Within r2SCAN+rVV10, SnCdMgCl6 (P-31c) is found to have a unit cell volume (Z = 2) of 455.4 Å³. NiCo2Ti3Si2Ge (Pm) was studied in PBE, where its unit cell volume equals 119.7 Å³, its number of formula units Z equals 1 and its volume per atom equals 13.30 Å³. Within PET-OMAD-S (machine-learned potential), InZnY (C2/m) is found to have a unit-cell volume of 260.6 Å³ and a number of atoms in the cell of 12. Within optB86b-vdW, CuIn2O4 (I4/mmm) is found to have a volume of the unit cell of 163.6 Å³, a number of atoms in the cell of 14 and a volume per atom of 11.69 Å³. Zr2HfPb3Se9 (P3m1) was studied in MACE-MPA-0 (machine-learned potential), where its unit-cell volume (15 atoms) equals 454.3 Å³ and its volume per atom equals 30.28 Å³. Pu3HgCs2O12 (P-1) was studied in r2SCAN+U, where its volume of the unit cell (18 atoms) equals 327.6 Å³. Tl3BrCl2 (P-3m1) was studied in r²SCAN, where its unit cell volume equals 177.4 Å³ and its number of formula units Z equals 1. Within r²SCAN, CuTa4C3 (P63/mmc) is found to have a cell volume (Z = 2) of 199.2 Å³. ordered Hf0.5Ti0.5C (Cmmm) was studied in LDA, where its unit cell volume (8 atoms) equals 90.47 Å³. Hg3Cd4S6Se (R3m) was studied in r²SCAN, where its unit-cell volume (hexagonal axes) equals 1098 Å³ and its number of atoms in the cell equals 42. Al3Fe4Si (P4/mmm) was studied in r²SCAN, where its unit cell volume (8 atoms) equals 94.72 Å³ and its volume per atom equals 11.84 Å³. In2Si2O7 (C2/m) was studied in r²SCAN, where its cell volume (Z = 2) equals 264.7 Å³. Within vdW-DF2, Ga3Al2BP6 (Pmm2) is found to have a unit cell volume (12 atoms) of 242.5 Å³. Within r2SCAN+SOC, TlNb2 (I4/mmm) is found to have a conventional cell volume (Z = 2) of 117.3 Å³. Within r²SCAN, ZrAg3NaS4 (P-43m) is found to have a unit-cell volume of 228.2 Å³, a number of formula units Z of 1 and a volume per atom of 25.35 Å³. Al5GeV3SiO16 (P1) was studied in HSE06, where its unit cell volume (26 atoms) equals 235.6 Å³.